Computed values

We ran DFT (r2SCAN) on the (110) surface of In2SiTe (I-42d) and found that its surface ionization energy is 4.97 eV. We ran hybrid DFT (HSE06) on the (0001) face of KCaBe<sub>2</sub>(BO<sub>3</sub>)<sub>2</sub>F (#163) (terminated by Be over BO<sub>3</sub>, from the bulk band edges) and found that its surface ionization energy is 7.91 eV. We ran DFT (r2SCAN) on the (10-12) surface of RhBO3 (P6322) and found that its surface ionization energy is 5.77 eV. We ran hybrid DFT (HSE06) on the (100) face of PdHfF<sub>6</sub> (#225) (terminated by F over PdHfF<sub>4</sub>, from the bulk band edges) and found that its surface ionization energy is 9.79 eV.